ordered Ba0.25Ca0.75S (No. 221) by DFT-r2SCAN (remark: doubtful: it includes the strain energy of another functional's geometry) => formation energy referenced to the Fm-3m phases of CaS and BaS 119.8 meV atom⁻¹